Calculated properties

Calculations on tetragonal Al₂CaSe₄ in I422, #97 with PET-OMAD-S (machine-learned potential) yield a cell volume V of 339.9 Å³ and a number of atoms in the cell of 14.